crystal  space group  method  result
Ir2 Mg1 Sc1 Y4  R3̄m  DFT (PBE)  unit cell volume (hexagonal axes, 24 atoms) 546.6 Å³
Hf1 N3 Ti1 Zr1  P3m1  DFT (LDA)  unit cell volume 127.8 Å³; number of formula units Z 2
Ba1 Na1 Nb1 O6 Pb1  F4̄3m  TPSS  unit cell volume (40 atoms) 581.4 Å³
Ba2 Eu1 O3  P3̄m1  DFT (r2SCAN)  unit cell volume (Z = 1) 115.6 Å³
Cd1 F6 Pb2  P2₁/c  DFT (r2SCAN)  unit cell volume 293.6 Å³; number of atoms in the cell 18
Ag3PbZn2O6  C2/m  r2SCANh  unit cell volume 322.1 Å³; number of formula units Z 2; volume per atom 13.42 Å³
K3GdAt6  C2  r2SCAN+rVV10  unit cell volume 980.6 Å³; number of formula units Z 2
Cs1 Te2 Tl1  I4/mcm  hybrid DFT (HSE06)  unit cell volume 667.7 Å³; number of atoms in the cell 16